We ran r²SCAN on Co1 Rh5 Y6 in Cmmm and found that its bulk elastic modulus is 108 GPa.

We ran r²SCAN on a chemically disordered alloy of Cu2Zn0.5Fe0.5SnS4 in I-42m and found that its average magnitude of the local Fe spin moment (atomic spheres) is 3.22 μB.

We ran r²SCAN on Ga1 Mn1 Pt1 V1 in F-43m and found that its PDOS(E_F) of vanadium 3d orbitals per eV per atom of V is 0.47, its PDOS(E_F) of manganese 3d orbitals per eV per atom of Mn is 0.24, its PDOS(E_F) of platinum 5d orbitals per eV per atom of Pt is 0.15, its PDOS(E_F) of gallium 4s orbitals per eV per atom of Ga is 0.033 and its PDOS(E_F) of gallium 4p orbitals per eV per atom of Ga is 0.27.

When Ag3 As1 Ca3 Sb2 in P-62m is calculated with r²SCAN, the bulk elastic modulus is 58 GPa.

When Cl9 Mn2 Pd1 Rb3 in P-3m1 is calculated with r²SCAN+U+rVV10, the in-plane electron effective mass m*_ab is 0.56 m_0.

When Sc3S2 in R-3m (+6.75% shear strain between [11-20] and [0001]) is calculated with HSE12, the electronic density of states near the Fermi level (within about 0.2 eV) is 0.507 states/eV per atom, the ΔE vs. the undeformed cell is 17.34 meV per atom and the shearing stress (τ) is 4.179 GPa.

When Ba1 Br6 Li1 Sc1 in P-31c is calculated with r²SCAN+rVV10, the energy offset between the first and second valence bands is 0.00 eV.

We ran RPA+ on r²SCAN's orbitals on a neutral O vacancy defect in α-quartz SiO2 (charge state 0) (remark: this method missed its lab check) and found that its formation energy relative to ½ O2(g) is 5.64 eV.

When Sr2BiCrO6 in C2/m is calculated with r²SCAN+U, the K/G is 2.61, the v_l is 5.79 km/s, the v_t is 2.92 km/s, the Debye velocity is 3.27 km/s, the θ_D is 414 K and the minimal lattice thermal conductivity (k_min) is 1.2 W m-1 K-1.

When ordered Hf0.8Ti0.2C in I4/m is calculated with r²SCAN, the bulk elastic modulus is 246 GPa.

We ran LDA on NaIBr2 in R-3m and found that its c44 is -2.22 GPa.

We ran r²SCAN + spin-orbit coupling on n-type carriers in Li4 Pt3 Si1 in R32 (remark: The undoped crystal's own electrons and holes change the coefficient by 10 μV/K or more up to 10²¹ per cm³ at 300 K, up to 10²¹ at 600 K and up to 10²¹ at 900 K, and the second set's often at heavier doping and lower temperature too. Those values, of which some even have their sign reversed, hang on the overlap, and on giving electrons and holes the same relaxation time. HSE06 gives these bands no gap) and found that its thermopower at 300 K for a doping level of 1e+18 cm⁻³ is 0 uV/K, its thermopower at 300 K for a doping level of 1e+19 cm⁻³ is 0 uV/K, its thermopower at 300 K for a doping level of 1e+20 cm⁻³ is 0 uV/K and its thermopower at 300 K for a doping level of 1e+21 cm⁻³ is 0 uV/K.

We ran TASK on Se7 Y2 Zr2 in C2/m and found that its theoretical band gap is 1.91 eV.

We ran vdW-DF3-opt1 on B2 Ga2 In1 P5 in R3m (at 1.5 GPa) and found that its theoretical direct band gap is 0.351 eV.

We ran r²SCAN shifted to the HSE06 gap on Li3SmS3 in R-3 and found that its long-wavelength limit of the optical refractive index n_∞ is 2.13, its ε_inf is 4.55, its index of refraction at 589 nm is 2.22, its long-wavelength birefringence is 0.028, its birefringence Δn at 589 nm is 0.034 and its ν_d is 17.

When Cl6 Li1 Rb1 Sb1 in P312 is calculated with r²SCAN+rVV10, the closest Sb–Cl contact distance is 2.52 angstrom, the closest Li–Cl contact distance is 2.55 angstrom and the closest Rb–Cl contact distance is 3.24 angstrom.

We ran r²SCAN on a Co4 La1 Ru1(100) slab in Cmmm and found that its surface energy σ is 1.81 J/m².

When In1 O1 Y3 in P63/mmc is calculated with r²SCAN, the elastic shear modulus is 46.9 GPa, the Young's modulus is 116 GPa, the Poisson's ratio (μ) is 0.24, the density is 5.89 g/cm3, the bulk modulus of elasticity is 73.3 GPa and the universal anisotropy factor A_U is 0.17.

When Fe1 O6 Pb1 Te1 in P-31c is calculated with HSE06, the net spin moment is 0.22 μ_B/atom.

We ran r²SCAN on Ca1 Mg1 Pd2 Si2 in P-3m1 and found that its average volume per atom is 18.2 Å³ per atom.

We ran BEEF-vdW on B4 Co2 W1 in Immm and found that its electronic density of states near the Fermi level (within about 0.2 eV) is 0.250 states/eV per atom.

We ran r²SCAN + spin-orbit coupling on ordered CaAs0.5P0.5 in P-6m2 and found that its hole-band spin splitting is 0.00 meV and its magnitude of the conduction-band spin splitting is 0.00 meV.

We ran PBE on O5 P1 Ti1 Tl1 in Pna21 and found that its total (electronic + ionic) dielectric constant is 25.6.

When Bi1 Te1 Yb2 in R-3m is calculated with HSE06, the theoretical band gap is 0.00 eV.

When an As1 La1 Pd1(0001) slab in P63/mmc (terminated by a half layer of La, with PdAs beneath) is calculated with r²SCAN, the surface energy σ is 1.32 J/m².

When Ba5 Ge2 Te2 in Cmce is calculated with r²SCAN+rVV10, the energy above hull (E_hull) is 0.0 meV per atom, the cohesion energy is 4.04 eV per atom, the density is 5.26 g/cm3 and the formation energy per atom including spin-orbit coupling is -1.338 eV per atom.

When Na3 Pu2 S6 Zr1 in C2/m is calculated with r²SCAN, the abs(m_spin) on Pu (SOC) is 4.66 μB, the abs(m_spin) on Zr (SOC) is 0.28 μB and the total m_s (with SOC) is 10.68 μB per formula unit.

We ran r²SCAN on a Fe1 Mn2 N2(001) slab in I4/mmm and found that its surface energy σ is 1.15 J/m².

We ran PET-MAD-S 1.6 (machine-learned potential) on In1 La7 in Fm-3m (remark: without LO-TO splitting) and found that its highest Γ-point phonon frequency is 88 cm-1.

When Bi8Te9S3 in Pm is calculated with r²SCAN+D3(BJ), the theoretical band gap is 0.90 eV.

We ran HSE06 on B1 Ca3 N3 in P63/m and found that its theoretical band gap is 2.31 eV.

We ran PBEsol on Ni1 Pd4 Pt1 Tl2 in Cmmm and found that its net spin moment is 0.10 μ_B/atom.